Simulation summary

formula	symmetry	system	theory	remark	net magnetic moment [μB per atom]
EuPd2Si2	I4/mmm	-	DFT-r2SCAN	-	0.00
VCl3	C2/m	sheet, 2 layers	DFT (LDA)	-	0.50
CuO	No. 131	-	DFT-r2SCAN	-	0.00
CsCl-type CoGa	-	-	DFT-r2SCAN	-	0.00
B2 CaCd	-	-	r2SCAN+rVV10	-	0.00
Rb2Nb6P3S6	No. 189	-	DFT-r2SCAN	-	0.00
Cr4Mn2Zn3C3	C2/c	-	DFT-r2SCAN	-	0.48
InTiF4	No. 14	-	r2SCAN+U	the magnetic order is undecided	0.17
TiAlO3	R-3	-	r2SCAN+rVV10	-	0.20
FeAuZn6	P4/mmm	-	DFT-r2SCAN	-	0.00
SnFe3Ge2	P6/mmm	-1% uniaxial strain along [11-20]	DFT-PBEsol	-	0.56
Cu3In3O8	No. 14	-	DFT-r2SCAN	-	0.00